First-principles data

[G₀W₀@r2SCAN] ScTi3N4 [Cmmm]: lifetime of electrons at 2 eV by G0W0 = 2.5 fs, inelastic mean free path of electrons at 2 eV by G0W0 = 0.5 nm, inelastic mean free path of electrons at 5 eV by G0W0 = 0.3 nm, lifetime of holes at 2 eV by G0W0 = 4.8 fs, inelastic mean free path of holes at 2 eV by G0W0 = 3.38 nm
[r2SCAN] Hg₂Mo₂O₇ [No. 2]: strongest infrared line = 534 cm-1, strongest infrared line's intensity = 5208 km/mol, total infrared intensity = 14297 km/mol, highest polar longitudinal frequency = 972 cm-1
[r2SCAN+rVV10] Rb₂CuMnS₄ [No. 70]: quadrupole coupling size (Cu) = 3.36 MHz, highest NQR line (Cu) = 1.70 MHz, field gradient Vzz (Mn) = -0.72 ×10²¹ V/m², field gradient's asymmetry (Mn) = 0.06, quadrupole coupling size (Mn) = 5.72 MHz, highest NQR line (Mn) = 1.72 MHz
[r2SCAN + SOC] SrGaO(BO₃) [No. 56]: valence spin splitting = 0.00 meV, valence spin splitting coefficient α = 0.00 eV Å, conduction spin splitting = 0.00 meV, conduction spin splitting coefficient α = 0.00 eV Å
[r2SCAN] CaLa2Zn [P4/mmm]: reflectance (450 nm) = 60 %, reflectance (550 nm) = 61 %, reflectance (633 nm) = 64 %, reflectance (650 nm) = 65 %
[optB86b-vdW] WMo₂S₄Te₂ [No. 8], -1% uniaxial strain along [010]: computed band gap = 0.7 eV
[r2SCAN] Sr₂SnO₂Se₂ [No. 12]: formation energy = -2.1 eV/atom
[r2SCAN] non-crystalline Ge–Si–Te–S (30 at.% Ge, 5 at.% Si, 20 at.% Te and 45 at.% S) (remark: a learned potential made the glass): static dielectric constant = 12.3
[r2SCAN] MgCu₆In [No. 38]: field gradient Vzz (Mg) = 0.10 ×10²¹ V/m², field gradient's asymmetry (Mg) = 0.39, quadrupole coupling size (Mg) = 0.501 MHz, highest NQR line (Mg) = 0.146 MHz, field gradient Vzz (In) = -1.19 ×10²¹ V/m², field gradient's asymmetry (In) = 0.64
[r2SCAN] Sc4AuC2Bi [P-6m2]: interband ε2 (3 eV) = 13, interband ε2 (5 eV) = 6.3
[r2SCAN+rVV10] BaZnBiSb [I4/mmm]: elastic constant (C11) = 81.3 GPa, elastic constant (C12) = 33.0 GPa, elastic constant (C13) = 25.1 GPa, elastic constant (C33) = 52.6 GPa, elastic constant (C44) = 23.9 GPa, elastic constant (C66) = 38.1 GPa
[r2SCAN + SOC] Ca2Ni15Zn2 [R-3m]: magnetic anisotropy constant = 1.19 MJ/m³, magnetic anisotropy energy = 0.12 meV per magnetic atom, magnetic anisotropy field = 8.5 T, magnetic hardness parameter = 3.47, bound on the energy product = 25 kJ/m³, spin magnetisation = 0.35 T